{"compound": "BaRhSiO6", "space_group": "P312", "method": "LAK", "remark": "another spin order may be lower", "magnetic moment per formula unit [μB]": 2.92}
{"compound": "Fe8Tl5S10", "space_group": "I4/m", "method": "r2SCAN", "remark": "the magnetic order is undecided", "total spin moment [μB per formula unit]": 0.98}